DFT results

With HSE06 + SOC, we obtain for holes in Ru₄Al₃B₂ (No. 123) a Seebeck coefficient at 600 K (doping 1e+18 per cm³) of 0 μV/K, a Seebeck coefficient at 600 K (doping 1e+19 per cm³) of 0 μV/K, a Seebeck coefficient at 600 K (doping 1e+20 per cm³) of 0 μV/K and a Seebeck coefficient at 600 K (doping 1e+21 per cm³) of 1 μV/K.

Calculations on KV₂(PO₄)₃ (No. 9) with r2SCAN+U yield a mean electron mass of 11.00 m_e.

Calculations on the (001) face of α-lead(II) tellurite with r2SCAN meta-GGA yield a surface ionization energy of 5.65 eV.

Calculations on Sc2HfRh (Cmcm) with r2SCAN meta-GGA yield a reflectance (450 nm) of 47 %, a reflectance (550 nm) of 52 %, a reflectance (633 nm) of 54 % and a reflectance (650 nm) of 54 %.

Calculations on SrAg₂Te₂ (No. 164) with HSE06 hybrid DFT yield a volume of 29.6 Å³/atom.

Calculations on MnGeO (No. 31) with r2SCAN meta-GGA yield an electrons per atom (filled shells, Mn 3d) of 5.3, a band centre from the Fermi level (filled shells, Mn 3d) of -3.04 eV, an electrons per atom (filled shells, Ge 4s) of 1.5, a band centre from the Fermi level (filled shells, Ge 4s) of -7.86 eV, an electrons per atom (filled shells, Ge 4p) of 2.4 and a band centre from the Fermi level (filled shells, Ge 4p) of -3.47 eV.

With r2SCAN+rVV10, we obtain for the (102) face of Mg₃MnTe₄ (No. 121) a surface ionization energy of 5.80 eV.

With r2SCAN+DMFT at 600 K with a fixed double counting, paramagnetic, we obtain for Zr₃Ta₁₄Mn₁₃ (No. 123) (double counting: fixed, bands: r2scan, kelvin: 600) a paramagnet's gap by DMFT of 0.0 eV, a mass enhancement by DMFT of 1.06, an electronic heat capacity coefficient γ by DMFT, per formula unit of 30.0 mJ/(mol K²), a paramagnet's largest lasting local moment along one axis by DMFT of 0.08 μB and a largest instantaneous local moment along one axis by DMFT of 1.66 μB.

Calculations on Rb₂AgRhH₆ (No. 164) with DFT (PBEsol) yield a bulk modulus of 22 GPa.

Calculations on the (100) surface of MoRu (C2) (10.5 Å film) with vdW-DF-cx yield a work function of 4.03 eV.

Calculations on TlAg₃TiTe₄ (No. 215) with r2SCAN+rVV10 yield an energy above hull of 85 meV/atom, a cohesive energy of 3.28 eV/atom, a density of 6.07 g/cm³ and a formation energy with spin-orbit coupling of -0.288 eV/atom.

With r2SCAN+U, we obtain for ordered inverse spinel manganese orthotitanate a rms displacement at 298 K (Mn, c) of 0.085 Å, a rms displacement at 298 K (Mn, perpendicular to c) of 0.081 Å, a rms displacement at 298 K (Ti, c) of 0.074 Å, a rms displacement at 298 K (Ti, perpendicular to c) of 0.073 Å, a rms displacement at 298 K (O, c) of 0.081 Å and a rms displacement at 298 K (O, perpendicular to c) of 0.079 Å.

With r2SCAN+rVV10, we obtain for Cm₂TeS₂ (No. 164) a field gradient Vzz (Te) of -1.51 ×10²¹ V/m², a field gradient's asymmetry (Te) of 0.01, a field gradient Vzz (S) of -0.74 ×10²¹ V/m², a field gradient's asymmetry (S) of 0.04, a quadrupole coupling size (S) of 1.24 MHz and a highest NQR line (S) of 0.622 MHz.

With r2SCAN meta-GGA, we obtain for BiGa₂AlS₆ (No. 15) a field gradient Vzz (Bi) of -10.0 ×10²¹ V/m², a field gradient's asymmetry (Bi) of 0.15, a quadrupole coupling size (Bi) of 102 MHz, a highest NQR line (Bi) of 17.0 MHz, a field gradient Vzz (Ga) of -9.11 ×10²¹ V/m² and a field gradient's asymmetry (Ga) of 0.87.

With r2SCAN+rVV10, we obtain for a Ni₃P(110) [I4̄]/GaP(110) [F4̄3m] stack a shortest distance across of 2.16 Å and an interface dipole of 0.06 eV.

Calculations on NaMgScI₆ (No. 149) with DFT (PBEsol) yield a lowest optical phonon at the zone centre (negative if imaginary) of 32.33 cm⁻¹, a mean electronic relative permittivity of 4.599, a long-wavelength refractive index (mean over directions) of 2.144 and a birefringence (extraordinary less ordinary index) of -0.106.

With r2SCAN meta-GGA, we obtain for SrNi₂Cu₃ (No. 191) a reflectance (450 nm) of 55 %, a reflectance (550 nm) of 48 %, a reflectance (633 nm) of 55 % and a reflectance (650 nm) of 57 %.

Calculations on Si₂As₂O₇ (No. 2) with r2SCAN+rVV10 yield an electron mass within layers of 3.1 m_e, an electron density of states mass of 1.9 m_e, an effective density of conduction states at 300 K of 6.5e+19 per cm³, a distance to the next conduction band of 0.13 eV, a hole mass of 7.4 m_e and a hole mass within layers of 8.9 m_e.

With r2SCAN+rVV10, we obtain for AuH₃SI₃ (No. 7) an electrons per atom (filled shells, Au 5d) of 9.5, a band centre from the Fermi level (filled shells, Au 5d) of -4.10 eV, an electrons per atom (filled shells, H 1s) of 0.6, a band centre from the Fermi level (filled shells, H 1s) of -7.69 eV, an electrons per atom (filled shells, S 3p) of 4.0 and a band centre from the Fermi level (filled shells, S 3p) of -6.80 eV.

With r2SCAN meta-GGA, we obtain for the (201̄) face of Pd₃Te₄ (No. 12) (Te-terminated, with Pd beneath) an outer atoms move out from slab middle (Te) of -0.05 Å.

Calculations on the interface between Mo(110) and Nb₂O₅(111) (B-type pentoxide type) with r2SCAN+rVV10 (remark: this method failed a lab check: a work of adhesion's change between two substrates) yield a work of separation of 1.96 J/m², a work of adhesion (at most twice the metal's surface energy) of 1.96 J/m² and a contact angle of 115 degrees.

Calculations on Li2BaBi4O12 (C2/m) with r2SCAN+rVV10 yield a density of 7.01 g/cm³ and a cohesive energy of 4.08 eV/atom.

With r2SCAN + SOC, we obtain for Co₂PdNb₄Se₁₂ (No. 12) (remark: The undoped crystal's own electrons and holes change the coefficient by 10 μV/K or more up to 10²⁰ per cm³ at 300 K, up to 10²⁰ at 600 K and up to 10²⁰ at 900 K, and the second set's often at heavier doping and lower temperature too. Those values hang on the overlap, and on giving electrons and holes the same relaxation time. r2SCAN can close a real gap) a undoped conductivity over relaxation time (best conducting, 600 K) of 59 ×10¹⁸ per Ω m s, a undoped conductivity over relaxation time (best conducting, 900 K) of 65 ×10¹⁸ per Ω m s, a undoped conductivity over relaxation time (second, 300 K) of 1.9 ×10¹⁸ per Ω m s, a undoped conductivity over relaxation time (second, 600 K) of 1.9 ×10¹⁸ per Ω m s and a undoped conductivity over relaxation time (second, 900 K) of 2.0 ×10¹⁸ per Ω m s.

With r2SCAN meta-GGA, we obtain for SrGeOS₂ (No. 19) (T = 300 K) a lattice thermal conductivity (a) of 2.0 W/(m K), a lattice thermal conductivity (b) of 1.2 W/(m K) and a lattice thermal conductivity (c) of 1.1 W/(m K).

With r2SCAN meta-GGA, we obtain for TiPd₂Ag (No. 123) a mean interband ε2 from 800 to 2500 nm of 24.

Calculations on CaLaCu₂O₅ (No. 123) with r2SCAN meta-GGA yield a largest spin moment within a sphere of 0.56 μB.

With r2SCAN meta-GGA, we obtain for Fe₃Sn₂S₂ (No. 166) a nearest neighbours (Fe–S) of 2.25 Å and a nearest neighbours (Fe–Sn) of 2.75 Å.

With r2SCAN + SOC, we obtain for Hf₃FeCo₈ (No. 160) an orbital moments (spins along c, Fe) of 0.079 μB and an orbital moments (spins along a, Fe) of 0.080 μB.

Calculations on Ca₂BN₂F (No. 62) with HISS yield a theoretical smallest direct gap of 4.752 eV.

Calculations on CrRuP (No. 62) with r2SCAN meta-GGA yield a nearest neighbours (Ru–P) of 2.29 Å and a nearest neighbours (Cr–P) of 2.54 Å.

Calculations on ZnGa₃ (No. 221) with r2SCAN meta-GGA yield a states at the Fermi level per eV per atom of its element (Zn 3d) of 0.010, a states at the Fermi level per eV per atom of its element (Ga 4s) of 0.10 and a states at the Fermi level per eV per atom of its element (Ga 4p) of 0.22.

Calculations on MgCoP₄O₁₂ (No. 15) with HSE06 hybrid DFT yield a theoretical least direct gap of 4.97 eV.